Pt3S12Ti2Zr (P-31m, trigonal) / r2SCAN+rVV10 / unit-cell volume 356.0 Å³ / number of atoms in the cell 18
Ce3O8Ti (P4/mmm, tetragonal) / DFT (PBE) / unit cell volume (Z = 1) 150.8 Å³ / volume per atom 12.57 Å³
NiRhScSi2 (I-4m2, tetragonal) / DFT (PBEsol) / unit-cell volume (Z = 2) 143.4 Å³ / volume per atom 14.34 Å³
Ni2RuV5 (P4/mmm, tetragonal) / r2SCAN meta-GGA / unit cell volume 102.1 Å³ / number of atoms in the cell 8 / volume per atom 12.76 Å³